DFT results

r2SCAN predicts that Zr10Ge6C in P-31m has an average Bader charge of Zr of 1.29 e, an average Bader charge of Ge of -1.79 e and an average Bader charge of C of -2.10 e.